Simulation summary

SnCs2P2O7 (P4bm) / r2SCAN+rVV10 / total magnetic moment 0.00 μB per formula unit
BaPb2S3 (barium lead sulfide) (I4/mmm) / r2SCAN+rVV10 / total magnetic moment 0.00 μB per formula unit
Rb2InAlS4 (C2) / r2SCAN+rVV10 / total magnetic moment 0.00 μB per formula unit
Ba3Au (R-3c) / r²SCAN / total magnetic moment 0.00 μB per formula unit
MnIn31As31Se (R3m) / r2SCAN+rVV10 / total magnetic moment 0.00 μB per formula unit
LuScFe3Co (P63mc) / r²SCAN / total magnetic moment 7.01 μB per formula unit
Cr3O6H (Cm) / r2SCAN+U / total magnetic moment 7.0 μB per formula unit
Co-Pt-Al compound CoPtAl2 (P2_1) / GGA-PBEsol (remark: another spin order may be lower) / total magnetic moment 0.60 μB per formula unit
V3B4 (vanadium boride) (Immm) / GGA-PBE / total magnetic moment 0.00 μB per formula unit
inverse trirutile WCr2O6 / r2SCAN+U+rVV10 / total magnetic moment 0.00 μB per formula unit
Cu7O8 (copper oxide) (Cmmm) / r²SCAN / total magnetic moment 0.00 μB per formula unit
CsTeCl6 (R-3m) / r2SCAN+rVV10 / total magnetic moment 0.00 μB per formula unit
Ni-Cu compound Ni5Cu3 (R-3m) / r²SCAN (remark: the magnetic order is undecided) / total magnetic moment 3.43 μB per formula unit
Y-Sc-Mg-Cd compound YScMgCd (F-43m) / r²SCAN / total magnetic moment 0.29 μB per formula unit
Pb-Bi compound Pb5Bi4 (P2_1/m) / r2SCAN+rVV10 / total magnetic moment 0.00 μB per formula unit
La6AlBi (P4/mmm) / r²SCAN / total magnetic moment 0.2 μB per formula unit